Crystal & Symmetry & Theory & Result \\
\hline
Ca3Al2P4 & C2/c & GGA-PBEsol & unit-cell volume (Z = 4) 782.7 Å³ \\
Co$_{3}$Be$_{2}$Ge & P$\bar{3}$m1 & r²SCAN & unit-cell volume (6 atoms) 57.42 Å³; volume per atom 9.570 Å³ \\
MgRuIn & Amm2 & PET-MAD-S 1.6 (machine-learned potential) & unit-cell volume (12 atoms) 204.9 Å³ \\
Mg$_{2}$ZnO$_{3}$ & I4/mmm & PET-MAD-S 1.6 (machine-learned potential) & unit-cell volume (12 atoms) 113.1 Å³; volume per atom 9.428 Å³ \\
SbAlP$_{2}$ & P$\bar{4}$m2 & PET-OMat-S (machine-learned potential) & unit-cell volume 100.9 Å³; number of atoms in the cell 4; volume per atom 25.23 Å³ \\
SrCd$_{2}$O$_{3}$ & Cmmm & CHGNet 0.3.0 (machine-learned potential) & unit-cell volume (12 atoms) 201.9 Å³ \\
Cu2Sb-type MnAlGe & - & SOGGA & unit-cell volume 85.61 Å³; number of formula units Z 2 \\
Pt & Fm-3m & revPBE & unit-cell volume 63.27 Å³; number of atoms in the cell 4 \\
NaAu$_{3}$Co$_{4}$O$_{8}$ & Imm2 & HSE & unit-cell volume 348.7 Å³; number of formula units Z 2 \\
rock-salt RbI & - & GGA-PBE & unit-cell volume 419.8 Å³; number of atoms in the cell 8; volume per atom 52.48 Å³ \\
Co$_{6}$PtNi & P$\bar{6}$m2 & GGA-PBEsol & unit-cell volume (Z = 1) 88.35 Å³ \\
Li$_{5}$Fe$_{3}$Si$_{2}$O$_{10}$ & C2 & r²SCAN+U & unit-cell volume 341.2 Å³; number of atoms in the cell 40 \\